## C10H6Cd2Cl4CuN4O4 (C2/c)
r2SCAN+rVV10 results
unit-cell volume: 1777 Å³
number of formula units Z: 4
volume per atom: 14.33 Å³

## WSO6 (P4mm)
GGA-PBE results
unit cell volume: 103.2 Å³
number of atoms in the cell: 8

## AlSrSi (P-6m2)
r2SCAN+rVV10 results
volume of the conventional unit cell (Z = 1): 74.04 Å³
volume per atom: 24.68 Å³

## Li2MgPd (Fm-3m)
r²SCAN results
unit-cell volume (Z = 4): 242.9 Å³
volume per atom: 15.18 Å³